Computed values

Ge2 Si2 Ta1 Ti1 (C2, #5) by DFT (r2SCAN) -> unit cell volume (Z = 2) 180.5 Å³
F4 H1 Na5 (C2/m, #12) by PET-OMAD-S+D3(BJ) (machine-learned potential) -> unit cell volume 242.1 Å³, number of formula units Z 2
LaHO2 (P21/m) by MACE-MPA-0 (machine-learned potential) -> unit cell volume 109.9 Å³, number of formula units Z 2
Ga1 N3 Y2 (Immm, #71) by optB88-vdW -> unit cell volume 160.8 Å³, number of atoms in the cell 12
Ag2 Ba1 S2 (P3̄m1, #164) by revTPSS -> unit cell volume (5 atoms) 118.4 Å³
Fe1 Hf4 Sb2 (I4/mcm, #140) by DFT (PBE) -> unit cell volume 613.2 Å³, number of atoms in the cell 28, volume per atom 21.90 Å³
AuPd2Sn (P4/mmm) by N12 (remark: doubtful: it relaxed to a cell whose proportions differ from the given one's by over 8%) -> unit cell volume 66.82 Å³, number of formula units Z 1
Sr2CdAsSb (Cmc21) by PET-OMat-S (machine-learned potential) -> unit cell volume (Z = 4) 641.8 Å³
Eu1 Ga2 Se4 (Fddd, #70) by PBE+D3 -> unit cell volume 5721 Å³, number of formula units Z 32
NiSiF6·6H2O (R-3) by r2SCAN+U+rVV10 -> unit cell volume (hexagonal axes, 78 atoms) 663.8 Å³, volume per atom 8.510 Å³
Co2 F10 Mn3 (C2/m, #12) by PBE+U -> unit cell volume (30 atoms) 410.7 Å³, volume per atom 13.69 Å³
Ca1 O4 Sn1 Zn2 (Pmm2, #25) by SOGGA -> unit cell volume (8 atoms) 126.1 Å³, volume per atom 15.76 Å³
Li2 O5 Si1 Ti1 (P4/nmm, #129) by PET-OMat-S (machine-learned potential) -> unit cell volume (18 atoms) 187.8 Å³
Al1 Cu1 F6 (R3̄, #148) by hybrid DFT (HSE06) -> unit cell volume (hexagonal axes) 265.8 Å³, number of formula units Z 3
Al1 C4 Nb6 Ru1 (P6̄m2, #187) by DFT (r2SCAN) -> unit cell volume 159.1 Å³, number of formula units Z 1, volume per atom 13.26 Å³
ScZrRhCu (F-43m) by HISS -> unit cell volume 275.4 Å³, number of atoms in the cell 16
Cr1 N4 Ti1 Zr2 (R3m, #160) by PET-OMat-S (machine-learned potential) -> unit cell volume (hexagonal axes) 254.8 Å³, number of atoms in the cell 24, volume per atom 10.62 Å³
Br2 Cl4 Cu1 Pd2 (P1̄, #2) by r2SCAN+rVV10 -> unit cell volume (9 atoms) 218.9 Å³, volume per atom 24.32 Å³
Nb2S5 (Cmmm) by SevenNet-l3i5 (machine-learned potential) (remark: doubtful: it relaxed to a cell whose proportions differ from the given one's by over 8%) -> unit cell volume (Z = 2) 357.8 Å³
MgCdSe2 (P-4m2) by r2SCAN+rVV10 -> unit cell volume 108.6 Å³, number of formula units Z 1
H2 Mg1 N1 Sc1 (P3m1, #156) by DFT (r2SCAN) -> unit cell volume 48.60 Å³, number of formula units Z 1, volume per atom 9.720 Å³
MgCd3Zn2O6 (Cm) by DFT (r2SCAN) -> unit cell volume (24 atoms) 334.5 Å³
β1-K₂UF₆ by DFT (r2SCAN) -> unit cell volume (Z = 1) 137.6 Å³
CaZnGe (P63/mmc) by DFT (r2SCAN) -> unit cell volume 129.7 Å³, number of formula units Z 2
Ba2 F18 O3 P1 V3 (R32, #155) by hybrid DFT (HSE06) -> unit cell volume (hexagonal axes) 2782 Å³, number of atoms in the cell 81, volume per atom 34.34 Å³
B28 Bi1 Hg1 Sc5 Zr10 (P3m1, #156) by DFT (r2SCAN) -> unit cell volume 501.8 Å³, number of atoms in the cell 45
B2 Be3 N2 O3 (Cmc2₁, #36) by DFT (PBE) -> unit cell volume 262.0 Å³, number of formula units Z 4, volume per atom 6.550 Å³
Bi4 S1 Se3 Te2 (R3m, #160) by PET-OMAD-S+D3(BJ) (machine-learned potential) -> unit cell volume (hexagonal axes, 30 atoms) 831.4 Å³
Cr1 F6 Li2 (P4₂/mnm, #136) by r2SCAN+U -> unit cell volume 183.4 Å³, number of atoms in the cell 18
Bi1 P1 Pb1 Sn1 (R3m, #160) by DFT (PBE) -> unit cell volume (hexagonal axes) 420.1 Å³, number of atoms in the cell 12
Al1 N2 Sc1 (Cm, #8) by DFT-LDA (remark: doubtful: it relaxed to a cell whose proportions differ from the given one's by over 8%) -> unit cell volume 272.8 Å³, number of formula units Z 6
Cs3Cd2PbF9 (P-3m1) by PET-MAD-S 1.6+D3(BJ) (machine-learned potential) -> unit cell volume 285.6 Å³, number of atoms in the cell 15